Simulation summary

DFT-r2SCAN run on Rh4Fe3Ge [#229] finished: bulk elastic modulus = 220 GPa
PET-MAD-S 1.6 (machine-learned potential) run on Al4Ga2N5As [#8] finished: bulk elastic modulus = 167 GPa
r2SCAN+rVV10 run on C7H14Cl2N4O2Zn [#2] finished: bulk elastic modulus = 12 GPa
DFT-PBE run on skutterudite RhAs3 finished: bulk elastic modulus = 116 GPa; vs measured: bulk modulus 130 GPa (skutterudite)
CHGNet 0.3.0 (machine-learned potential) run on Na2Fe2OSe2 [I4/mmm] finished: bulk elastic modulus = 51 GPa
DFT-r2SCAN run on SrPo [#225] finished: bulk elastic modulus = 31 GPa
DFT-r2SCAN run on AlPd2Sr2 [#43] finished: bulk elastic modulus = 54 GPa
r2SCAN+U run on Nb3TiBa4O12 [#229] finished: bulk elastic modulus = 182 GPa
DFT-r2SCAN run on Zn5Zr2Sc [#139] finished: bulk elastic modulus = 101 GPa
DFT-r2SCAN run on RbNb(AsO4)2 [C2/m] finished: bulk elastic modulus = 29 GPa
DFT-r2SCAN run on ScInGaAlSe6 [R3] finished: bulk elastic modulus = 46 GPa
B3LYP+SOC run on CdNa2I4 [#121] finished: bulk elastic modulus = 5 GPa